Crystal, Space group, System, Functional, Result
Cs4Cu10Au5, P4/n, "wavelength: 633, thickness: 10", r2SCAN, "minimum plasma energy over polarizations 0.06 eV; principal plasma energy ratio ħω_p,mid/ħω_p,max 1; optical reflectivity at a wavelength of 633 nm 45 %; −Re(ε)/Im(ε) at a wavelength of 633 nm 0.51; lightness L* 65; a* (+ red, − green) 8"
Sc3ON2, Immm, -, r2SCAN, "minimum plasma energy over polarizations 5.12 eV; principal plasma energy ratio ħω_p,mid/ħω_p,max 0.95; solar absorptance of a flat surface 39 %; visible light transmission (VLT) at 10 nm film thickness 94 %; −Re(ε)/Im(ε) at a wavelength of 633 nm 1.91; optical reflectivity at a wavelength of 633 nm 63 %"
Ta5Mo4Fe, R-3m, "wavelength: 633, thickness: 10", r2SCAN, "minimum plasma energy over polarizations 4.72 eV; principal plasma energy ratio ħω_p,mid/ħω_p,max 0.94; optical reflectivity at a wavelength of 633 nm 58 %; −Re(ε)/Im(ε) at a wavelength of 633 nm 0.14; lightness L* 79; a* (+ red, − green) 2"
Zr2Sc3MgN6, C2/m, -, r2SCAN, "minimum plasma energy over polarizations 3.97 eV; principal plasma energy ratio ħω_p,mid/ħω_p,max 0.95; solar absorptance of a flat surface 59 %; visible light transmission (VLT) at 10 nm film thickness 88 %; −Re(ε)/Im(ε) at a wavelength of 633 nm 0.00; optical reflectivity at a wavelength of 633 nm 12 %"
InBi2O6, P42/mnm, -, r2SCAN, "minimum plasma energy over polarizations 2.17 eV; principal plasma energy ratio ħω_p,mid/ħω_p,max 1; solar absorptance of a flat surface 77 %; visible light transmission (VLT) at 10 nm film thickness 87 %; −Re(ε)/Im(ε) at a wavelength of 633 nm 0.00; optical reflectivity at a wavelength of 633 nm 11 %"
Ti13ScN16, P4/mmm, -, r2SCAN, "minimum plasma energy over polarizations 5.09 eV; principal plasma energy ratio ħω_p,mid/ħω_p,max 1; solar absorptance of a flat surface 51 %; visible light transmission (VLT) at 10 nm film thickness 42 %; −Re(ε)/Im(ε) at a wavelength of 633 nm 0.00; optical reflectivity at a wavelength of 633 nm 28 %"
Ca2YC6, Immm, -, r2SCAN, "minimum plasma energy over polarizations 3.41 eV; principal plasma energy ratio ħω_p,mid/ħω_p,max 0.76; solar absorptance of a flat surface 51 %; visible light transmission (VLT) at 10 nm film thickness 96 %; −Re(ε)/Im(ε) at a wavelength of 633 nm 0.00; optical reflectivity at a wavelength of 633 nm 27 %"
ZrN, P-3m1, "wavelength: 633, thickness: 10", PBEsol, "minimum plasma energy over polarizations 3.52 eV; principal plasma energy ratio ħω_p,mid/ħω_p,max 0.59; optical reflectivity at a wavelength of 633 nm 47 %; −Re(ε)/Im(ε) at a wavelength of 633 nm 0.18; lightness L* 67; a* (+ red, − green) 6"